r²SCAN gives Mg7Si6PoF42 in R-3 a unit cell volume (hexagonal axes, Z = 3) of 1945 Å³.
GGA-PBEsol gives B2 MgLi a cell volume (Z = 1) of 39.62 Å³.